Simulation summary

formula, symmetry, functional, remark, result
Sc2In3, P4/m, r2SCAN, the magnetic order is undecided, largest atomic moment 0.11 μB; magnetisation 0.03 T; size of the spin polarisation at Fermi level 14 %; lead of parallel spins over the best other order 1 meV per magnetic atom
YFe2Rh3Sb3, Imm2, r2SCAN, -, largest atomic moment 3.36 μB; magnetisation 0.46 T; size of the spin polarisation at Fermi level 100 %; lead of parallel spins over the best other order 53 meV per magnetic atom
Mn6Ge11O28, P-1, r2SCAN+U+rVV10, the magnetic order is undecided, largest atomic moment 4.20 μB; magnetisation 0.24 T; lead of parallel spins over the best other order -2 meV per magnetic atom
RbRuO2F2, P4/mmm, r2SCAN+rVV10, -, largest atomic moment 0.71 μB; magnetisation 0.00 T; size of the spin polarisation at Fermi level 0.0 %; lead of parallel spins over the best other order -20 meV per magnetic atom
CaV(BO3)2, P-1, r2SCAN, the magnetic order is undecided, largest atomic moment 0.81 μB; magnetisation 0.11 T; lead of parallel spins over the best other order 0.0 meV per magnetic atom
Gd2Ir6Be11, R-3m, r2SCAN, -, largest atomic moment 7.00 μB; magnetisation 0.71 T; size of the spin polarisation at Fermi level 20 %; lead of parallel spins over the best other order 3 meV per magnetic atom
Sr2Ag2NiO2Se2, I4/mmm, r2SCAN, -, largest atomic moment 1.52 μB; magnetisation 0.00 T; lead of parallel spins over the best other order -101 meV per magnetic atom
CsYNiF6, F-43m, r2SCAN+U, -, largest atomic moment 1.78 μB; magnetisation 0.00 T; lead of parallel spins over the best other order -1 meV per magnetic atom
BaMnVF6, F-43m, PBE, -, largest atomic moment 4.09 μB; magnetisation 0.16 T; lead of parallel spins over the best other order -40.9 meV per magnetic atom
Eu2HfO4, I4/mmm, r2SCAN+rVV10, -, largest atomic moment 6.64 μB; magnetisation 1.57 T; lead of parallel spins over the best other order 3 meV per magnetic atom
ZrB6, Pm-3m, r2SCAN, -, largest atomic moment 0.89 μB; magnetisation 0.00 T; lead of parallel spins over the best other order -104 meV per magnetic atom
CrV2O7, P-1, r2SCAN, -, largest atomic moment 1.59 μB; magnetisation 0.00 T